DFT results

crystal	symmetry	theory	remark	result
SrLaPrCo₂ThO₈	Cm	HSE06 hybrid DFT	4f moments left out	total magnetic moment 0.00 μB per formula unit
YHf₂In₄	I4/mmm	r²SCAN+rVV10	-	total spin moment 0.00 μB/formula unit
FeIrTa2O8	Imm2	r²SCAN+U	-	total spin moment 0.00 μB per formula unit
Sr₃Fe₂O₄I₂	I4/mmm	r2SCAN meta-GGA	another spin order may be lower	total spin moment 7.75 μB per formula unit
La2MnPt9	P4/mmm	r2SCAN meta-GGA	-	net moment 0.00 μB/formula unit
K₂ZrNb₆Cl₁₈	R-3	r2SCAN meta-GGA	-	total spin moment per formula unit 2.00 μB
Lu₂Co₃Si₅	C2/c	r2SCAN meta-GGA	-	total spin moment 0.57 μB/formula unit
CaLa₂VO₆	R-3	DFT (PBEsol)	-	magnetic moment 1.0 μB per formula unit